DFT results

Compound & Space group & System & Method & Lowest zone-center optical phonon frequency (negative if imaginary) [cm⁻¹] \\
\hline
LaFeF$_6$ & No. 225 & -0.8% (110) biaxial strain & PET-OMat-S (machine-learned potential) & -33.77 \\